Calculated properties

r²SCAN+U run on rhombohedral NiO12Re2Sr4 (space group R-3m) finished: net spin moment = 0.11 μB/atom
PBEsol run on Ta2Co3Ir (space group R-3m) finished: net spin moment = 0.24 μB/atom
optB86b-vdW run on monoclinic Tl2Se3 (thallium(III) selenide) (space group C2/c) finished: net spin moment = 0.00 μB/atom
LAK run on trigonal ordered SrMg1.5Zn0.5P2 (space group P3m1) finished: net spin moment = 0.00 μB/atom
r²SCAN+U+rVV10 run on monoclinic Cl4HgV2 (space group C2/m) finished: net spin moment = 0.00 μB/atom
LDA run on NiAs-type chromium monotelluride finished: net spin moment = 1.76 μB/atom; vs experiment: saturation moment per atom 1.2 μB
r2SCAN run on tetragonal ordered CoAl0.75Ga0.25Ge (space group I4mm) finished: net spin moment = 0.19 μB/atom
HSE06 run on orthorhombic Ca3Mn2O5 (space group Immm) finished: net spin moment = 0.68 μB/atom
r2SCAN run on monoclinic Ca2Co3NiSr2 (space group Pm), superlattice period 2 + 2 finished: net spin moment = 0.50 μB/atom
r²SCAN+U+rVV10 run on trigonal AgBr8Mn2Rb (space group P-3) finished: net spin moment = 0.67 μB/atom
r2SCAN run on orthorhombic InNTa (space group Ima2) finished: net spin moment = 0.00 μB/atom
r²SCAN+U run on rhombohedral MnN3O6Rb (space group R3) finished: net spin moment = 0.00 μB/atom